Calculated properties

ordered Hf0.75Zr0.25O2 (space group I-42m, tetragonal), native zirconium interstitial (Zr_{i}) by r2SCAN with HSE06 band edges (remark: further charges may be stable) -> (+4/+3) defect level below the bottom of the conduction band 2.53 eV, (+3/+2) defect level above the top of the valence band 3.67 eV, (+3/+2) defect level below the bottom of the conduction band 2.49 eV, (+2/+1) defect level above the top of the valence band 4.31 eV, (+2/+1) defect level below the bottom of the conduction band 1.84 eV